First-principles data

Compound	Symmetry	System	lab value	Theory	Average linear CTE at room temperature [10⁻⁶/K]	Heat-capacity-weighted average of the mode Grüneisen parameters at room temperature	Constant-pressure heat capacity (Cp) at room temperature [J/(mol K)]	298.15 K entropy [J/(mol K)]
LiMg$_7$	#187	-	-	PET-OMAD-S (machine-learned potential)	26.78	1.514	192.96	241.84
ZnAl2Te4	I-4	-	-	DFT (PBEsol)	8.155	0.647	164.71	272.37
copper (Cu)	-	-	linear thermal expansion coefficient = 16.8 10⁻⁶/K (hard drawn), Grüneisen parameter = 1.9 (300 K, nominal value), heat capacity = 24.4 J/(mol K) (fcc, 293 K), standard entropy = 33.2 J/(mol K) (298 K)	PET-OMAD-S (machine-learned potential)	15.74	2.084	24.19	31.73
CaPbS$_2$	#123	-	-	DFT (PBEsol)	14.72	1.674	96.96	145.52
PdRh$_3$	#221	-	-	DFT (PBEsol)	8.539	2.322	100.80	130.68
Al$_4$CoOs$_3$	#229	-	-	PET-OMAD-S (machine-learned potential)	7.489	1.776	178.72	209.28
Pb$_3$SnTe$_4$	#221	-	-	DFT (PBEsol)	21.48	2.408	206.56	430.08
galena (lead sulfide) (PbS)	#225	at 2 GPa	PbS (Fm-3m) at ambient pressure: heat capacity = 49.4 J/(mol K); PbS (cubic, Fm-3m) at ambient pressure: standard entropy = 91.3 J/(mol K) (298 K); PbS (galena, Fm-3m) at ambient pressure: linear thermal expansion coefficient = 19 10⁻⁶/K (300 K), Grüneisen parameter = 1.94	PET-OMAD-S (machine-learned potential)	18.21	2.074	49.88	88.32